Simulation summary

ThGe$_{2}$ in Cmcm was studied in DFT (r2SCAN), where its net magnetization equals 0.00 μB per atom.